Simulation summary

Within r2SCAN meta-GGA, Li4Be3(PO4)3Br sodalite (at a temperature of 600 K) is found to have a median mean free path of heat carriers of 52 nm, a thermal-conductivity-weighted median phonon group velocity of 3.5 km/s and a median phonon scattering time for heat-carrying modes of 9.4 ps.
Within r2SCAN meta-GGA, Rb3GaO3 (space group No. 12) (at a temperature of 300 K) is found to have a median mean free path of heat carriers of 6.4 nm, a thermal-conductivity-weighted median phonon group velocity of 2.0 km/s and a median phonon scattering time for heat-carrying modes of 3.2 ps.